{"formula": "BaZn(CN2)2", "sg": "#61", "xc": "DFT (r2SCAN)", "rms vibrational amplitude of Ba in the a direction at 298 K [Å]": 0.111, "u_rms(Ba) along b at 298 K [Å]": 0.102, "u_rms,∥c(Ba, 298 K) [Å]": 0.098, "rms vibrational amplitude of Zn in the a direction at 298 K [Å]": 0.118, "u_rms(Zn) along b at 298 K [Å]": 0.104, "u_rms,∥c(Zn, 298 K) [Å]": 0.103}
{"formula": "Ag2CdSiS3Te", "sg": "#8", "case": "biaxially strained by +0.8% in the (001) plane", "xc": "hybrid DFT (HSE06)", "atomic volume [Å3/atom]": 24.6}